Computed values

Crystal	Space group	System	measured	Method	Result
3C-SiC	F-43m	-	density = 3.17 g/cm³ (β, fcc), cohesive energy = 6.15 eV per atom (zincblende)	r2SCAN+rVV10	density 3.23 g/cm³; cohesive energy 6.59 eV/atom
tetragonal CdAs2	I4_122, no. 98	at 0.5 GPa	-	PBEsol	lowest optical phonon at the zone centre (negative if imaginary) 49.80 cm⁻¹; mean lattice thermal conductivity at 300 K 3.162 W/(m K); lattice thermal conductivity across the c axis at 300 K 2.321 W/(m K); lattice thermal conductivity along the c axis at 300 K 4.844 W/(m K); mean lattice thermal conductivity at 300 K with a single isotope of each element 3.180 W/(m K)
rutile GeO2	P42/mnm	-	band gap = 4.68 eV (rutile)	r2SCAN+D3(BJ)	calculated band gap 2.36 eV
Ti3NbC2	R-3m	-	-	r2SCAN	largest atomic moment 0.05 μB; magnetisation 0.05 T; size of the spin polarisation at Fermi level 11 %
InI2Br	P1	-	-	HSE06	calculated band gap 2.62 eV
KMgAs	P4/nmm	-	-	r2SCAN+rVV10	net magnetic moment 0.00 μB/atom
tetragonal ScVGe	I4/mmm, no. 139	-	-	PBEsol	volume 16.5 Å³/atom
cubic BAs	F-43m, no. 216	+2.4% uniaxial strain along [001], other dimensions held	-	LDA	energy relative to the unstrained cell 6.702 meV/atom; uniaxial stress, positive in tension 6.695 GPa